First-principles data

- cubic Laves phase MgZn₂: r2SCAN+SOC unit cell volume 384.9 Å³, number of formula units Z 8, volume per atom 16.04 Å³